Fe2 H7 La1 in #51 | DFT (r2SCAN) | mass per unit volume 5.34 g cm⁻³ | signed distance to the hull of all other phases (positive above) 68 meV atom⁻¹ | cohesive energy 3.21 eV atom⁻¹ | D(E_F) 0.14 per eV per atom
4H-BaRuO3 | DFT (PBE) | mass per unit volume 6.87 g cm⁻³ | cohesive energy 5.41 eV atom⁻¹ | D(E_F) 0.49 per eV per atom
B1 Re3 in #63 | DFT (PBE) | mass per unit volume 18.88 g cm⁻³ | signed distance to the hull of all other phases (positive above) -22 meV atom⁻¹ | cohesive energy 7.65 eV atom⁻¹ | D(E_F) 0.58 per eV per atom [experiment: density 19.4 g/cm³]
Ir1 Lu1 Se3 in #62 | DFT (r2SCAN) | mass per unit volume 9.60 g cm⁻³ | signed distance to the hull of all other phases (positive above) 183 meV atom⁻¹ | cohesive energy 4.86 eV atom⁻¹
Ba6 Cu3 Y1 in #164 | DFT (r2SCAN) | mass per unit volume 4.17 g cm⁻³ | cohesive energy 2.89 eV atom⁻¹ | D(E_F) 0.69 per eV per atom
Al1 O3 Y1 in #74 | DFT (r2SCAN) | mass per unit volume 5.38 g cm⁻³ | cohesive energy 6.86 eV atom⁻¹ [experiment: Al1 O3 Y1 (Pnma): density 5.37 g/cm³ (298 K, Ce-activated)]
Ca1 N6 in #227 | DFT (r2SCAN) | mass per unit volume 0.40 g cm⁻³ | signed distance to the hull of all other phases (positive above) 218 meV atom⁻¹ | cohesive energy 4.46 eV atom⁻¹ [experiment: Ca1 N6 (Fddd): density 2.2 g/cm³]
Se2 W1 in #12 | r2SCAN+rVV10 | mass per unit volume 8.86 g cm⁻³ | signed distance to the hull of all other phases (positive above) 96 meV atom⁻¹ | cohesive energy 5.12 eV atom⁻¹ | D(E_F) 0.14 per eV per atom [experiment: Se2 W1 (P63/mmc): cohesive energy 5.13 eV per atom (heats of formation); Se2 W1 (hexagonal, P63/mmc): density 9.2 g/cm³ (298 K)]